DFT results

TlNaCs2As2 in Ibam, no. 72 by r2SCAN+rVV10 -> average Bader volume of Cs 40.7 Å^3, average Bader volume of Na 10.3 Å^3, average Bader volume of Tl 26.2 Å^3, average Bader volume of As 41.6 Å^3
trigonal TiS2 (0001)/cubic CdTe (111)B by r2SCAN+rVV10 -> work of separation per unit area 0.325 J/m^2, minimum interfacial distance 2.61 Å, potential step due to the interface dipole 0.669 eV
Zn2SiO4 in I-42d, no. 122, external pressure of 9 GPa by DFT (PBEsol) -> calculated VBM–CBM gap 3.02 eV [experiment: Zn2SiO4 (willemite, R-3) at ambient pressure: band gap = 5.4 eV]
2H-MoTe2 in P63/mmc, no. 194 by r2SCAN+rVV10 -> net magnetization 0.00 Bohr magnetons per atom
AlLaCa in R-3m, no. 166 by DFT (r2SCAN) -> optical dielectric constant (real part, 633 nm) -3.3, dielectric loss factor ε″ at 633 nm wavelength 26
InHg2CuS4 in Pmn21, no. 31, In_Cu center, defect formation energy minimized over growth conditions by r2SCAN with HSE06 band edges (remark: further charges may be stable) -> ΔEf(q = +2) with the Fermi energy at the VBM -0.86 eV, ΔEf(q = +1) with the Fermi energy at the VBM -0.15 eV, ΔEf(q = 0) with the Fermi energy at the VBM 0.57 eV
amorphous Ge0.28Se0.53S0.19 by DFT (r2SCAN) (remark: a learned potential made the glass) -> total dielectric constant (electronic + ionic) 7.139
MoGeSi in I4mm, no. 107 by hybrid DFT (HSE06) -> mean atomic volume 14.0 A^3/atom
Sr4MnSnO8 in P4/mmm by r2SCAN+U -> elastic tensor component C11 252 GPa, elastic tensor component C12 57.6 GPa, elastic tensor component C13 78.7 GPa, elastic tensor component C33 249 GPa, elastic tensor component C44 68.6 GPa, elastic tensor component C66 75.4 GPa
SnZnLi2F6 in R3, no. 146 by DFT (r2SCAN) -> mh* (ab plane) 2.4 m_0, hole mass parallel to the c-axis 2.9 m_0
ordered YIn1.5Al1.5 in Pmmm, no. 47 by DFT (r2SCAN) -> per-atom electron population of the occupied Al(3p) states 2.0, barycentre of the filled part of the Al 3p band referenced to the Fermi energy -3.20 eV
NiCo, (001)-oriented slab, ~8 Å slab cut parallel to {10-11} of the hexagonal parent structure, with Fe occupying the outermost Co sites by PBEsol+DMFT -> maximum long-time d-shell magnetic moment in the paramagnetic phase 2.518 μ_B, largest instantaneous d-shell magnetic moment 2.749 μ_B
NiRh2Ir2 in Immm by DFT (r2SCAN) -> Curie–Weiss θ 14 K
PbInS2Cl in P21/m by r2SCAN+rVV10 -> electric field gradient Vzz at Pb -18.3 ×10²¹ V/m², η of the EFG at Pb 0.50, electric field gradient Vzz at In -14.6 ×10²¹ V/m², η of the EFG at In 0.77, In quadrupolar coupling constant CQ (absolute value) 272 MHz, highest pure quadrupole resonance frequency of indium 43.0 MHz
K2PbS2O8 in R-3m, no. 166, Pb-site vanadium by DD-RSH-CAM -> E_CBM - E(+/2+) 7.25 eV, E(0/+) - E_VBM 3.56 eV, E_CBM - E(0/+) 4.55 eV, E(−/0) - E_VBM 7.14 eV, E_CBM - E(−/0) 0.97 eV
V7Ba8O22 in C2/m, no. 12 by r2SCAN+U -> ratio of bulk modulus to shear modulus 2.15, vl 5.36 km s⁻¹, transverse wave speed cT 2.87 km s⁻¹, average speed of sound 3.21 km s⁻¹, Debye temperature 387 K, theoretical minimum κL 1.0 W/m-K